Ga6NbZr in P4/mmm was studied in r²SCAN, where its density of states at the Fermi energy equals 0.17 per eV per atom.
The point defect H_i[0] in Zr5S2 in P-1 (S-rich case, periodic cell with 28 atoms) was studied in r²SCAN, where its E_f equals -0.58 eV.
SrBa3O3 in R3m was studied in GGA-PBEsol, where its transverse sound velocity v_t of the polycrystalline aggregate equals 1.569 km s⁻¹ and its Debye temperature (elastic) equals 170.6 K.
Within r²SCAN+rVV10, C3H14FGe2InN2O7 in P-1 is found to have an EFG V_zz (In) of 5.30 ×10²¹ V/m², a quadrupole asymmetry parameter for indium of 0.69, a magnitude of the In quadrupole coupling constant of 98.9 MHz, an In NQR frequency ν_NQR (highest line) of 15.8 MHz, an EFG V_zz (F) of 14.6 ×10²¹ V/m² and a quadrupole asymmetry parameter for fluorine of 0.03.
Within HSE06 + SOC, holes in PtS2 in R-3m is found to have an absolute Seebeck coefficient S(T = 300 K) at doping level N = 1e+18 cm⁻³ of 659 μV/K, an absolute Seebeck coefficient S(T = 300 K) at doping level N = 1e+19 cm⁻³ of 461 μV/K, an absolute Seebeck coefficient S(T = 300 K) at doping level N = 1e+20 cm⁻³ of 263 μV/K and an absolute Seebeck coefficient S(T = 300 K) at doping level N = 1e+21 cm⁻³ of 75 μV/K.
Within r²SCAN+rVV10, C8H8INO in P2_1/c is found to have an EFG V_zz (O) of -15.3 ×10²¹ V/m², a quadrupole asymmetry parameter for oxygen of 0.30, a magnitude of the O quadrupole coupling constant of 9.45 MHz, an O NQR frequency ν_NQR (highest line) of 2.79 MHz, an EFG V_zz (N) of -6.32 ×10²¹ V/m² and a quadrupole asymmetry parameter for nitrogen of 0.47.
Within rVV10, a 2D slab of GaSF in R3m (N = 2 layers) (remark: doubtful: two programs disagree under rVV10) is found to have a cleavage energy E_cl of 0.84 J/m².
GaZrMg2 in P4/mmm was studied in r²SCAN, where its absorptive part of the interband relative permittivity at 0.5 eV equals 28, its absorptive part of the interband relative permittivity at 0.75 eV equals 22, its absorptive part of the interband relative permittivity at 1 eV equals 22, its absorptive part of the interband relative permittivity at 1.25 eV equals 24, its absorptive part of the interband relative permittivity at 1.5 eV equals 21 and its absorptive part of the interband relative permittivity at 2 eV equals 15.